Calculated properties

Compound	Method	R_sheet [Ω/sq]	Electrically active impurity concentration at the surface [10¹⁹ cm⁻³]
55 nm P-doped Si layer (1×10²¹ cm⁻³) on a substrate doped with B (5×10¹⁸ cm⁻³) after annealing at 1250 °C for 0.001 s with the interstitial concentration scaled by a factor of 1.5	PBEsol	85.0	42.6